First-principles data

formula	symmetry	system	theory	remark	result
NiRhSn2	Pnnm, orthorhombic	tin-119 Mössbauer spectra	r²SCAN	-	isomer shift against CaSnO3 or SnO2 (Sn) 1.85 mm/s; quadrupole splitting (Sn) -0.94 mm/s; field gradient Vzz (Sn) 11.1 ×10²¹ V/m²; field gradient's asymmetry (Sn) 0.37
ThMoTe2O9	C2/c	-	r²SCAN	-	net moment 0.00 μB/atom
CaSn2Te3	Cmmm	-	r²SCAN	-	volume 33.1 Å³/atom
Mg6ZnFe17O31N	P1, triclinic	-	r²SCAN	-	density 4.66 g/cm³; energy above competing phases 57 meV/atom; cohesive energy 5.16 eV/atom
zinc-blende ZnS	F-43m	Al on Zn's site next to Al on Zn's site	HSE06	-	net spin moment (charge +2) 0 μB; net spin moment (charge 0) 0 μB
F-43m ZnTe(110) on Ama2 Sr2GeSe4(100)	-	-	r2SCAN+rVV10	-	work of separation 0.60 J/m²; shortest distance across 2.49 Å; interface dipole 1.12 eV
Sn4SSeTe2	C2/m, monoclinic	-	SevenNet-0 (machine-learned potential)	-	shear modulus (Hill average) 19.27 GPa; Young's modulus (Hill average) 49.64 GPa; Poisson's ratio (Hill average) 0.288; longitudinal speed of sound in a polycrystal 3.302 km/s; transverse speed of sound in a polycrystal 1.801 km/s; elastic Debye temperature 193.8 K
Ta3CoB5	R32, rhombohedral	-	r²SCAN	-	volume 9.8 Å³/atom
ScAlTeO6	P-31c, trigonal	point defect Al_{Sc}, in the growth that favours it most	r2SCAN with HSE06 band edges	further charges may be stable	formation energy with Fermi level at valence band top (charge +2) 1.32 eV; formation energy with Fermi level at valence band top (charge +1) 0.43 eV; formation energy with Fermi level at valence band top (charge 0) 1.43 eV
NbCoRu	P63/mmc	99Ru Mössbauer spectrum	r²SCAN	-	isomer shift against Ru metal (Ru) 0.06 mm/s; quadrupole coupling (Ru) -0.02 mm/s
LiAs3O8	C2/m, monoclinic	+3% biaxial strain in the (001) plane, other dimensions held	DD-r2SCANH	-	calculated smallest direct gap 3.886 eV
β-Ga2O3	-	(O_{i} + O_{i}) complex	HSE06	-	binding energy (positive if they attract) (O_i(+1) + O_i(+1) → O_i–O_i(+2)) 0.01 eV; binding energy (positive if they attract) (O_i(0) + O_i(0) → O_i–O_i(0)) 0.25 eV; binding energy (positive if they attract) (O_i(-2) + O_i(0) → O_i–O_i(-2)) 1.05 eV